| compound | symmetry | functional | remark | net spin moment [μB per atom] | experiment |
|---|---|---|---|---|---|
| triclinic Sc4Si3 | P1 | DFT (r2SCAN) | the magnetic order is undecided | 0.00 | - |
| tetragonal Al2CrS4 | I-4 | DFT (r2SCAN) | - | 0.00 | - |
| monoclinic K2PuSnBr8 | P2/m | r2SCAN+U | - | 0.00 | - |
| orthorhombic Fe3Co | Immm | DFT (r2SCAN) | - | 2.48 | Fe3Co (phase not stated): saturation moment per atom = 2.5 μB (approximate peak value of Fe-Co alloys near this composition) |
| AgCu6O8 | Pmn21 | DFT (r2SCAN) | the magnetic order is undecided | 0.00 | - |
| Tl3PaSb3S8 | R-3m | r2SCAN+rVV10 | - | 0.00 | - |
| monoclinic Li4Ca3Mn2N6 | C2/m | DFT (r2SCAN) | - | 0.00 | - |
| tetragonal TlCuO | I4_1/a | r2SCAN+U | - | 0.00 | - |
| hexagonal LaCmCl6 | P-6 | DFT (PBEsol) | - | 0.88 | - |
| trigonal Co3Pd2Pt3 | P3m1 | DFT (r2SCAN) | - | 0.97 | - |
| zircon-type ZrSiO4 | - | DFT (r2SCAN) | - | 0.00 | - |
| rhombohedral Li2FePuO6 | R3 | r2SCAN+U | - | 0.60 | - |
| tetragonal MnNi5As | P4/mmm | DFT (r2SCAN) | - | 0.71 | - |
| CsCr2ZrO8 | P-3m1 | r2SCAN+U | - | 0.08 | - |
| orthorhombic CeAgSi2 | Cmcm | DFT (r2SCAN) | - | 0.00 | - |
| tetragonal Nd2BiO2 | I4/mmm | DFT (PBEsol) | - | 1.22 | - |
| FeGa2S4 | P-42m | HSE12s | not the ground state | 0.57 | - |
| trigonal Mn3Fe2Pd | P3m1 | WC | not the ground state | 2.66 | - |
| tetragonal MoCuAl2 | P4/mmm | hybrid DFT (HSE06) | - | 0.17 | - |
| trigonal FeCu3Al6 | P-3m1 | DFT (r2SCAN) | - | 0.09 | - |
| monoclinic IrClBr3 | Cc | DFT (PBEsol) | - | 0.00 | - |
| monoclinic PuHCl6 | C2/c | r2SCAN+rVV10 | - | 0.38 | - |
| tetragonal BaAg2U2S7 | I4/mmm | r2SCAN+rVV10 | - | 0.00 | - |
| tetragonal FeCuGe4 | I4/mcm | DFT (r2SCAN) | - | 0.00 | - |